Formula; Space group; Theory; Height above the crystal of the lowest other structure that a search finds, as a learned potential, and not DFT, relaxes both [meV per atom]
Hf3FeCo2N; Fd-3m; a learned potential; 138